Computed values

| crystal | space group | method | computed band gap [eV] |
|---|---|---|---|
| HSbS2 | C2/m | DD-PBE0+SOC | 1.92 |